* Ge<sub>28</sub>S<sub>25</sub>Te<sub>47</sub> glass: r²SCAN+rVV10 (remark: a learned potential made the glass) density 4.634 g/cm³, Young's modulus 20.724 GPa, mean coordination 2.573, mean bond length 2.508 Å, formation energy -0.067 eV/atom
* Cd<sub>2</sub>SeTe<sub>3</sub>Zn<sub>2</sub> (P3m1, #156): GGA-PBEsol lowest optical phonon at the zone centre (negative if imaginary) 23.61 cm⁻¹, mean lattice thermal conductivity at 300 K 2.376 W/(m K), lattice thermal conductivity across the c axis at 300 K 2.482 W/(m K), lattice thermal conductivity along the c axis at 300 K 2.165 W/(m K), mean lattice thermal conductivity at 300 K with a single isotope of each element 2.404 W/(m K)